Q: What does DFT (r2SCAN) give for a random alloy of ZnTa0.5Sb1.5O6 in P42/mnm?
A: The mixing energy is 2.7 meV/atom, the interaction parameter is 0.064 eV per shared site, the density is 7.05 g/cm³ and the volume above Vegard's law is 0.2 %.